Calculated properties

formula  space group  case  method  remark  result
calcium magnesium fluoride CaMg2F6  C2/m  at a temperature of 600 K  DFT (r2SCAN)  -  lattice thermal conductivity within one 100 nm grain (a) 2.1 W/(m K); lattice thermal conductivity within one 100 nm grain (b) 3.1 W/(m K); lattice thermal conductivity within one 100 nm grain (c) 2.1 W/(m K)
Mo5Si3 (110) grown on BeO (11-20)  -  -  r2SCAN+rVV10  -  shortest distance across 1.92 Å; interface dipole 1.18 eV
sodium scandium osmium hydride NaScOsH6  F-43m  -  DFT (PBEsol)  -  formation energy -0.47 eV/atom
Br6 I1 S1 Ti3  P3m1  -  r2SCAN+U+rVV10 shifted to the HSE06 gap  -  theoretical onset above band gap 0.26 eV; onset of direct absorption at 10 per μm 3.55 eV; direct absorption at 589 nm 0.00 per μm; efficiency of an ideal solar cell 0.5 μm thick by direct absorption 15.8 %
ordered Hf0.25Zr0.75  Pmm2  -  WC  doubtful  mean Fermi velocity 2.826 10⁵ m/s
copper nickel manganese telluride CuNiMnTe3  P21/m  -  r2SCAN+rVV10  -  sizes of spin moments (with spin-orbit coupling, Ni) 0.48 μB; sizes of spin moments (with spin-orbit coupling, Mn) 3.85 μB; net spin moment (with spin-orbit coupling) 2.94 μB per formula unit
C2 Si1 Ti1  P-4m2  (100) surface plane, 7.9 Å thick film  DFT (r2SCAN)  -  surface ionization energy 4.48 eV
scandium hafnium nitride ScHf2N3  P-3m1  -  the Boltzmann equation for a metal (r2SCAN, scaled by Ziman's formula, with PBEsol's spin-orbit correction)  -  phonon-limited resistivity at 77 K by Ziman's formula 1.57 μΩ cm
Al1 As1 S1 Zn1  R3m  Zn 2p3/2 core level  hybrid DFT (HSE06)  -  binding energy from the valence band top 1018.75 eV
Ag1 Br1 Cl3 Ga1  P1  -  hybrid DFT (HSE06)  -  formation energy -1.04 eV/atom
C2 Pb1 Si1  Pmm2  under an applied pressure of 1.5 GPa  DFT (LDA)  -  theoretical band gap 0.00 eV
Cd2TeSe  I-42d  Te on Cd's site  hybrid DFT (HSE06)  -  transition level above valence band (+2/+1) 0.27 eV; transition level below conduction band (+2/+1) 1.20 eV; transition level above valence band (+1/0) 0.61 eV; transition level below conduction band (+1/0) 0.86 eV